## orthorhombic Bi₃Zr₁₂Hf in Pmmm
r2SCAN results
average Bader charge of Hf: -0.42 e
average Bader charge of Zr: 0.42 e
average Bader charge of Bi: -1.53 e

## C18H16Cl2N4Pd in P-1, at 2 GPa
LDA results
calculated band gap: 2.45 eV

## orthorhombic La₂BaSe₄ in Cmcm
r²SCAN+rVV10 results
V_zz at the Ba nucleus: 7.60 ×10²¹ V/m²
η of the EFG at Ba: 0.32
magnitude of e²qQ/h at the Ba site: 43.4 MHz
highest ν_NQR(Ba): 22.0 MHz
V_zz at the La nucleus: -6.28 ×10²¹ V/m²
η of the EFG at La: 0.49

## orthorhombic TiCuLaBaO₆ in Pmma
r2SCAN results
K/μ: 1.68
longitudinal wave speed c_L: 7.02 km s⁻¹
transverse speed of sound: 4.04 km s⁻¹
v_m: 4.49 km s⁻¹
θ_D: 582 K
minimum lattice thermal conductivity κ_min: 1.6 W/mK

## cubic BaSnO3 in Pm-3m
AM05 results
elastic constant C33: 277 GPa
elastic constant C44: 94.4 GPa
elastic constant C66: 94.4 GPa

## rhombohedral InAu₄Mg₂Ca in R-3m
r2SCAN results
average interband ε₂ between 800 and 2500 nm: 46

## orthorhombic GaIn₄P₄As in Imm2
r²SCAN+SOC results
calculated minimum vertical band gap: 0.838 eV

## cubic Ti₇HfN₈ in Fm-3m
r2SCAN results
occupation n_5d per Hf atom: 2.3
occupied Hf 5d band centre relative to E_F: -5.23 eV
occupation n_3d per Ti atom: 2.5
occupied Ti 3d band centre relative to E_F: -3.98 eV
occupation n_2p per N atom: 4.2
occupied N 2p band centre relative to E_F: -5.56 eV

## NASICON-type sodium zirconium phosphate
r2SCAN results
r.m.s. amplitude of thermal vibration of Na along the c-axis at T = 298 K: 0.102 Å
rms displacement of Na perpendicular to c at 298 K: 0.199 Å
r.m.s. amplitude of thermal vibration of Zr along the c-axis at T = 298 K: 0.065 Å
rms displacement of Zr perpendicular to c at 298 K: 0.069 Å
r.m.s. amplitude of thermal vibration of P along the c-axis at T = 298 K: 0.080 Å
rms displacement of P perpendicular to c at 298 K: 0.070 Å

## rhombohedral Ni₃ZnO₇ in R-3
r²SCAN+U results
dω_max/dP: 4.0 cm-1/GPa
mode Grüneisen parameter γ(ω_max): 0.59
minimum phonon Gruneisen parameter with a low-frequency cutoff of 50 cm-1: 0.0
B_0: 105 GPa

## orthorhombic Zn₃AsTe₂ in Cmc2₁
r2SCAN results
net magnetization: 0.00 μB per atom

## orthorhombic AgCuMg₄La₂ in Amm2
r2SCAN results
elastic stiffness constant C11: 67.2 GPa
elastic stiffness constant C12: 40.1 GPa
elastic stiffness constant C13: 29.6 GPa
elastic stiffness constant C22: 71.4 GPa
elastic stiffness constant C23: 37.9 GPa
elastic stiffness constant C33: 81.9 GPa

## Ru2HfGa in P4/mmm
r2SCAN results
optical dielectric constant (real part, 633 nm): 17
absorptive part ε_2 of the complex permittivity for 633 nm light: 15

## monoclinic GaCo₅ in C2/m, (110) facet, terminated by half a plane of Ga over Co
r2SCAN results
azimuthally averaged tensile surface stress: 2.4 N/m

## tetragonal Lu₅Ge₃O in I4/mcm
r2SCAN results
mean Bader atomic volume of lutetium: 16.1 Å3
mean Bader atomic volume of germanium: 31.7 Å3
mean Bader atomic volume of oxygen: 12.8 Å3

## triclinic Cd₂AsSe₄F in P1
r²SCAN+rVV10 results
calculated E_g^dir: 1.05 eV

## hexagonal NiY₈ in P-62m
r2SCAN results
net magnetization: 0.00 μB per atom

## Sc2InN3 in I4/mmm, +2.25% biaxial strain in the (001) plane, other dimensions held
evGW0@PBEsol results
calculated band gap: 1.80 eV

## monoclinic Al₂Ni₄Zr₃ in C2/m
r2SCAN results
shear modulus G: 45.7 GPa
Young modulus: 124 GPa
Poisson's ratio: 0.36
mass per unit volume: 6.65 g/cm^3
bulk modulus (K): 143 GPa
universal anisotropy index A^U: 1.2

## orthorhombic GaHo₃O₆ in Cmc2₁, (110) facet, slab: large
the study of adsorption in HSE06+D4 (starting from r²SCAN's structures) results
remark: at this coverage
H* adsorption energy ΔE_ads (hybrid DFT, HSE06+D4): 1.09 eV

## orthorhombic Ga₁₁Fe₄Mn₉ in Cmmm
r2SCAN results
V_zz at the Fe nucleus: -3.76 ×10²¹ V/m²
η of the EFG at Fe: 0.24

## orthorhombic Zn₇S₃Se₄ in Imm2, (001) biaxial strain, ε = -0.5%
PBEsol results
electron effective mass: 0.12 m_0

## MnInTiS3 in Cmcm
r2SCAN results
unscreened plasma frequency: 1.94 eV
RMS Fermi velocity: 2.83 ×10⁵ m/s
product of electrical resistivity ρ and carrier mean free path λ: 40.3 ×10⁻¹⁶ Ω m²
minimum plasma frequency: 0.87 eV
largest principal plasma frequency: 2.35 eV
electrical resistivity times electron mean free path (ρ·λ) for transport along the best axis: 28.5 ×10⁻¹⁶ Ω m²

## triclinic ZrZnCu₂SSe₃ in P1
PBEsol results
ΔE_f: -0.65 eV atom⁻¹

## triclinic Cs₂CdCr₄O₁₄·2H₂O in P-1
r2SCAN results
ΔE_hull: 0.0 meV atom⁻¹
crystal binding energy relative to isolated atoms: 4.34 eV atom⁻¹
mass per unit volume: 3.32 g/cm^3

## Ag8MnGa7O8SeS7 in P1
r2SCAN results
remark: the magnetic order is undecided
net magnetization: 0.12 μB per atom

## tetragonal AlFeRh₂ in P4/mmm
r2SCAN results
average Bader charge of Rh: -1.37 e
average Bader charge of Fe: 0.70 e
average Bader charge of Al: 2.05 e

## non-crystalline Zr₃₃.₃₃O₆₆.₆₇ (at.%), nickel interstitial defect
HSE06 results
remark: this method missed its lab check; a learned potential made the glass; only 3 of 6 sites gave a value; often inside a band
SD of vertical charge transition level from E_VBM across defect sites (q: +2 → +3): 0.16 eV

## CrVO4-type vanadium(III) phosphate in Cmcm
r²SCAN+U results
ΔE_hull: 0.0 meV atom⁻¹
mass per unit volume: 3.75 g/cm^3

## monoclinic PuScRb₂Se₄ in P2/m
r²SCAN+rVV10 results
valence band edge splitting ΔE_v between spin channels: 1.24 eV
opposite-spin conduction band edge above the CBM: 0.42 eV

## Sr3In2Ga9 in Immm
r2SCAN results
4d-projected local density of states at the Fermi level per eV per strontium atom: 0.32
5s-projected local density of states at the Fermi level per eV per indium atom: 0.085
5p-projected local density of states at the Fermi level per eV per indium atom: 0.29
4s-projected local density of states at the Fermi level per eV per gallium atom: 0.068
4p-projected local density of states at the Fermi level per eV per gallium atom: 0.25

## tetragonal Rh₂RuFe in P4/mmm
r²SCAN + SOC results
m_orb(Fe) for M ∥ c: 0.048 μB